Calculated properties

When CaLa2SnO6 (calcium lanthanum tin oxide) in R-3 is calculated with r²SCANh, the magnetization M is 0.00 μB per atom.